Calculated properties

- Sr2SnBi4 (P-4m2): r²SCAN+rVV10 mean Bader atomic volume of strontium 20.7 Å^3, mean Bader atomic volume of tin 33.0 Å^3, mean Bader atomic volume of bismuth 41.5 Å^3
- LaBi3O4Cl4 (No. 38): r²SCAN mean Bader atomic volume of lanthanum 18.4 Å^3, mean Bader atomic volume of bismuth 18.7 Å^3, mean Bader atomic volume of oxygen 12.2 Å^3, mean Bader atomic volume of chlorine 26.8 Å^3
- K3Tl3CrBr8 (No. 12): r²SCAN+U+rVV10 mean Bader atomic volume of potassium 21.8 Å^3, mean Bader atomic volume of thallium 33.3 Å^3, mean Bader atomic volume of chromium 13.3 Å^3, mean Bader atomic volume of bromine 40.3 Å^3
- Sr2Pt4Ge3P (No. 115): r²SCAN mean Bader atomic volume of strontium 17.4 Å^3, mean Bader atomic volume of platinum 23.3 Å^3, mean Bader atomic volume of germanium 16.3 Å^3, mean Bader atomic volume of phosphorus 17.2 Å^3